{"formula": "C4H4Al2Br6N2", "sg": "P21/c", "xc": "r2SCAN+rVV10", "electron effective mass m* [m_0]": 17.00}
{"formula": "C20H10Cl2N2O2", "sg": "P-1", "xc": "r2SCAN+rVV10", "hole effective mass at 3° from [1−10] [m_0]": 6.5, "hole effective mass at 21° from [110] [m_0]": 17}
{"formula": "R-3m PdCoO2(01-12) on P63mc GaN(0001)A", "xc": "r2SCAN+rVV10", "remark": "this method failed a lab check: work of separation", "ideal work of separation [J/m2]": 1.99}
{"formula": "ordered PbZnS0.5Se1.5", "sg": "Pm", "xc": "MACE-MPA-0 (machine-learned potential)", "remark": "without LO-TO splitting", "maximum zone-center phonon frequency (no LO-TO splitting) [cm-1]": 242}
{"formula": "FeWTa2", "sg": "P4/mmm", "case": "magnetic ordering: ferromagnetic", "xc": "r²SCAN", "mean density of states in a window of roughly ±0.4 eV centred on E_F [states/eV per atom]": 0.657, "degree of spin polarisation around E_F [%]": 22.04, "max. atomic spin moment m_s [Bohr magnetons]": 1.679}
{"formula": "Ba3B2Sn3O12", "sg": "P-62m", "xc": "WC", "calculated E_g^dir [eV]": 2.683}
{"formula": "Ni8FeSi2", "sg": "Immm", "xc": "r²SCAN", "average partial charge on iron by Bader partitioning [e]": 0.51, "average partial charge on nickel by Bader partitioning [e]": -0.19, "average partial charge on silicon by Bader partitioning [e]": 0.50}
{"formula": "ordered Hf0.25Zr0.75VSn", "sg": "Amm2", "xc": "PBEsol", "remark": "doubtful: the cell and its end members may not have kept one structure", "mixing energy relative to HfVSn and ZrVSn in the I4/mmm structure [meV per atom]": -0.166}
{"formula": "AgCu", "sg": "I41/amd", "xc": "HSE06", "minimum optical phonon frequency ω_min at the Γ point (imaginary modes negative) [cm-1]": 110.6}
{"formula": "Zn3Pt (213) surface", "sg": "I4/mmm", "xc": "r²SCAN", "surface energy per unit area [J/m2]": 1.3}
{"formula": "In4Mg4Ca5", "sg": "I4/m", "xc": "r²SCAN", "bulk elastic modulus [GPa]": 36}
{"formula": "wolframite-type MgWO4", "sg": "P2/c", "case": "Fe on Mg's site", "xc": "r2SCAN with HSE06 band edges", "remark": "further charges may be stable", "no-phonon line energy for hole trapping by the defect in charge state 0 [eV]": 3.06, "d_FC (hole capture, initial charge state 0) [eV]": 0.64, "average phonon energy for hole capture in charge state 0 [meV]": 84, "Huang–Rhys factor (lower bound) for hole capture in the 0 charge state": 7.6, "E_em (radiative h⁺ capture, initial charge 0) [eV]": 2.42}
{"formula": "MoZrO4 (310) surface", "sg": "Cmmm", "xc": "r²SCAN", "surface energy per unit area [J/m2]": 1.2}
{"formula": "Ba2ZrMoO6", "sg": "I4/mmm", "xc": "HSE06", "calculated minimum direct energy gap [eV]": 0.88}
{"formula": "PtS", "sg": "P42/mmc", "xc": "r²SCAN", "remark": "doubtful", "directional harmonic mean hole mass ⟨1/m_h*⟩⁻¹ [m_0]": 0.439}
{"formula": "Hg2CuBS4", "sg": "I-4", "case": "mercury antisite on the copper site (Hg_Cu), at the chemical potential limit most favorable to the defect", "xc": "r2SCAN with HSE06 band edges", "remark": "further charges may be stable", "formation energy with the Fermi level at midgap [eV]": 0.45}
{"formula": "BiS2", "sg": "P21", "case": "(001) surface, ending in Bi over S, from the bulk band edges", "xc": "r2SCAN+rVV10", "surface electron affinity (EA) [eV]": 4.0}
{"formula": "amorphous Te0.62Sb0.33Ge0.05", "xc": "r2SCAN+rVV10", "remark": "a learned potential made the glass; this method failed its lab check; its conductivities tend to be low", "thermal conductivity (Allen-Feldman, 100 K) [W/(m·K)]": 0.149, "thermal conductivity (Allen-Feldman, 150 K) [W/(m·K)]": 0.155, "thermal conductivity (Allen-Feldman, 200 K) [W/(m·K)]": 0.158, "thermal conductivity (Allen-Feldman, 250 K) [W/(m·K)]": 0.159, "thermal conductivity (Allen-Feldman, 400 K) [W/(m·K)]": 0.160, "thermal conductivity (Allen-Feldman, 500 K) [W/(m·K)]": 0.161}
{"formula": "K3GaSe3", "sg": "P21/c", "xc": "r2SCAN+rVV10", "energy above the convex hull [meV per atom]": 0.0, "energy of cohesion [eV per atom]": 3.25, "volumetric mass density [g/cc]": 3.32}
{"formula": "Li8GeO6", "sg": "P63cm", "xc": "r²SCAN", "bulk modulus divided by modulus of rigidity": 1.43, "longitudinal wave velocity [km/s]": 7.64, "transverse acoustic velocity [km/s]": 4.59, "average acoustic velocity [km/s]": 5.08, "θ_D [K]": 721, "minimum lattice thermal conductivity κ_min [W/(m·K)]": 2.1}
{"formula": "delafossite CuYO2", "sg": "R-3m", "case": "biaxially strained by +1% in the (11-20) plane", "xc": "r²SCAN", "calculated E_g^dir [eV]": 2.957}
{"formula": "Cd3Zn3SeTe5", "sg": "P3m1", "case": "+3% uniaxial strain along [0001]", "xc": "r²SCAN", "minimum optical phonon frequency ω_min at the Γ point (imaginary modes negative) [cm-1]": 21.22}
{"formula": "NiCo2Ti", "sg": "P4/mmm", "xc": "r²SCAN", "remark": "doubtful", "minimum optical phonon frequency ω_min at the Γ point (imaginary modes negative) [cm-1]": 204.2}
{"formula": "pyrochlore Ti2Yb2O7", "xc": "BLYP", "G_iso [GPa]": 89.0, "aggregate Young's modulus [GPa]": 226, "ν_iso": 0.271, "second-order elastic constant C11 [GPa]": 299, "second-order elastic constant C12 [GPa]": 96.8, "second-order elastic constant C13 [GPa]": 96.8}